Simulation summary

PET-OMat-S+D3(BJ) (machine-learned potential) run on VNbO₅ (vanadium niobium oxide) [No. 6] finished: cell volume = 87.92 Å³, number of formula units Z = 1, volume per atom = 12.56 Å³
MACE-MPA-0 (machine-learned potential) run on AuLa₂LiO₂Se₂ [No. 115] finished: cell volume (Z = 1) = 155.3 Å³, volume per atom = 19.41 Å³
PBE run on ordered Mg₀.₅Zn₀.₅Te [No. 156] finished: cell volume = 255.7 Å³, number of atoms in the cell = 8
r2SCAN run on RhRuO₄ (rhodium ruthenium oxide) [No. 109] finished: cell volume = 249.8 Å³, number of formula units Z = 4
r2SCAN run on La-Pd-Sn compound LaPd₄Sn₆ [No. 121] finished: cell volume = 499.8 Å³, number of atoms in the cell = 22, volume per atom = 22.72 Å³
rev-vdW-DF2 run on Mo₃NbSe₈ (molybdenum niobium selenide) [No. 187] finished: cell volume = 248.7 Å³, number of formula units Z = 1, volume per atom = 20.73 Å³
r2SCAN+U run on K₄NpO₁₀S₂Cl [No. 13] finished: cell volume = 637.6 Å³, number of atoms in the cell = 36, volume per atom = 17.71 Å³
r2SCAN run on BaMg₂BiSb (barium magnesium bismuth antimonide) [No. 63] finished: cell volume (Z = 4) = 636.0 Å³
r2SCAN run on KReN2 [P63/mmc] finished: cell volume = 95.60 Å³, number of formula units Z = 2, volume per atom = 11.95 Å³
r2SCAN run on Y₂AgSi₃ (yttrium silver silicide) [No. 191] finished: cell volume = 238.9 Å³, number of atoms in the cell = 12
PET-OMat-S (machine-learned potential) run on Sr-Au-Zn compound SrAuZn [No. 74] finished: cell volume (12 atoms) = 279.8 Å³
r2SCAN+SOC run on Ta-Mo compound Ta₂Mo [No. 123] finished: cell volume (Z = 2) = 102.6 Å³, volume per atom = 17.10 Å³